DFT results

Crystal & Symmetry & Functional & abs(ΔV/V_empty) on insertion of its H [%] \\
\hline
SnGaEuH & P3m1 & r2SCAN meta-GGA & 3.7 \\